First-principles data

| formula | space group | functional | result |
|---|---|---|---|
| YRh₂Al₅ | Immm | DFT-r2SCAN | volume of the unit cell 278.9 Å³; number of atoms in the cell 16 |
| Cr(SO₄)(OH) | C2/c | DFT-PBE | cell volume 349.8 Å³; number of atoms in the cell 32 |